phosphorus oxynitride (PON) (Pnma); DFT-r2SCAN; unit-cell volume: 210.7 Å³; number of formula units Z: 8
AlSiO<sub>2</sub>(PO<sub>4</sub>) (P1); DFT-r2SCAN; cell volume V: 115.5 Å³; number of atoms in the cell: 9; volume per atom: 12.83 Å³